Computed values

Ag2FeSn3Se8 [R-3m] | r2SCAN | DOS at the Fermi level: 0.082 per eV per atom
Cs4Mg3H10 [Cmce], Sc-on-Mg substitution, 8f (0, 0.12, 0.84) | r2SCAN with HSE06 band edges (remark: further charges may be stable) | E_ZPL (hole capture, initial charge 0): 2.93 eV | relaxation energy for hole capture in charge state 0: 0.64 eV | mean phonon energy of the q → q + 1 hole-capture transition with q = 0: 129 meV | classical hole capture barrier (q = 0): 2.07 eV | photoluminescence peak energy for radiative recombination of a valence-band hole with the defect in charge state 0: 2.30 eV | emission linewidth at 300 K for hole capture by the 0 charge state: 0.68 eV
MnCrF4 [P2_1/c] | r2SCAN+U | vibrational contribution to the free energy at 50 K: 46 meV per atom | vibrational contribution to the free energy at 100 K: 44 meV per atom | vibrational contribution to the free energy at 200 K: 31 meV per atom | vibrational contribution to the free energy at 298 K: 8 meV per atom | vibrational contribution to the free energy at 600 K: -101 meV per atom | vibrational contribution to the free energy at 1000 K: -304 meV per atom
ilmenite-type calcium stannate, (01-12) surface, top layer O, then O and Ca | r2SCAN | filled surface-state position with respect to the VB maximum: 0.42 eV | E_CBM − E_SS (lowest unoccupied surface state): 0.18 eV | mean in-plane tensile surface stress: 0.8 N/m
Be2Hg3S4Se [Imm2] | MS-PBEl (remark: doubtful: it includes the strain energy of another functional's geometry) | ΔH_f: -0.38 eV/atom
Ba3Sc3Ge2SbO14 [P321] | HSE06 | calculated smallest valence-to-conduction band gap at the same k-point: 5.321 eV
BaRuPtO6 [P312] | TM | mean density of states in a window of roughly ±0.4 eV centred on E_F: 0.356 states/eV per atom | spin polarization ratio near the Fermi energy: 64.21 % | largest local magnetic moment (spin contribution): 1.341 Bohr magnetons
La2PdPt3Si4 [P-4m2] | r2SCAN | PDOS(E_F) of lanthanum 5d orbitals per eV per atom of La: 0.70 | PDOS(E_F) of lanthanum 4f orbitals per eV per atom of La: 0.089 | PDOS(E_F) of palladium 4d orbitals per eV per atom of Pd: 0.37 | PDOS(E_F) of platinum 5d orbitals per eV per atom of Pt: 0.28 | PDOS(E_F) of silicon 3p orbitals per eV per atom of Si: 0.40
AlIn3S2Se4 [Cm] | HSE06 | min. optical phonon freq. at Γ (imag. as negative): 40.99 cm⁻¹
PrMgSi2 [I4_1/amd] | r2SCAN | mean energy for a set of vacant lattice sites: 1.18 eV
Li2Mg3NpS6 [C2/m] | r2SCAN | V_zz(Li): 0.008 ×10²¹ V/m² | electric field gradient asymmetry η at the lithium nucleus: 0.41 | Li quadrupolar coupling magnitude: 0.0073 MHz | highest zero-field quadrupole resonance frequency of the Li nuclei: 0.0038 MHz
trirutile magnesium tantalate, W-on-Ta substitution | DD-RSH-CAM | (1+/0) CTL above the VBM: 3.50 eV | (1+/0) CTL below the CBM: 2.06 eV | (2−/3−) CTL above the VBM: 5.51 eV